BeHg3S4 (I-42m)
functional: DFT (r2SCAN)
r2SCAN band gap at 300 K: 0.77 eV